r²SCAN+rVV10 gives tetragonal AgAl2AuTe4 in No. 121 a distance to the next valence band of 0.00 eV.
DFT-r2SCAN gives rhombohedral BiLi4S8Y3 in No. 166 a distance to the next valence band of 0.68 eV.
DFT-r2SCAN gives BaSi2-type Ge2Sr a distance to the next valence band of 0.09 eV.
r²SCAN+rVV10 predicts that rhombohedral Mg2CdBr6·12H2O in No. 148 has a distance to the next valence band of 0.00 eV.
DFT-r2SCAN predicts that rhombohedral ordered Mg2Sn0.5Ge0.5 in No. 166 has a distance to the next valence band of 0.00 eV.
DFT-r2SCAN predicts that monoclinic AlH6O6P3 in No. 15 has a distance to the next valence band of 0.00 eV.
r²SCAN+rVV10 predicts that orthorhombic AsCsSe2 in No. 61 has a distance to the next valence band of 0.00 eV.
DFT-r2SCAN gives TlAcTeO6 in P-31c a distance to the next valence band of 0.00 eV.
r²SCAN+rVV10 gives tetragonal AgTe2Y in No. 113 a distance to the next valence band of 0.16 eV.
DFT-r2SCAN gives triclinic Ag4B9Se9 in No. 2 a distance to the next valence band of 0.31 eV.
r²SCAN+rVV10 gives Cs3KCd2Br8 in P-3m1 a distance to the next valence band of 0.00 eV.
r²SCAN+rVV10 gives Cs3Mg2Cl7 in I4/mmm a distance to the next valence band of 0.00 eV.
DFT-r2SCAN predicts that trigonal GaInO6W in No. 163 has a distance to the next valence band of 0.00 eV.
r²SCAN+rVV10 gives triclinic C10H10Cl2N6O in No. 2 a distance to the next valence band of 0.23 eV.
r²SCAN+rVV10 gives rhombohedral As3Ba8Cl4Rh in No. 166 a distance to the next valence band of 0.00 eV.
r²SCAN+rVV10 gives orthorhombic BrCl2Cs5O in No. 71 a distance to the next valence band of 0.80 eV.